r2SCAN meta-GGA run on Pr5Si3 (I4/mcm) finished: volume of the unit cell = 876.2 Å³, number of atoms in the cell = 32, volume per atom = 27.38 Å³